## H₄NiO₂F₂ (space group C2/m, no. 12)
BEEF-vdW results
net spin moment: 0.22 μB/atom

## Rb₅As₂I₂ (space group Cmce, no. 64)
r²SCAN+rVV10 results
Fermi-level density of states: 0.63 per eV per atom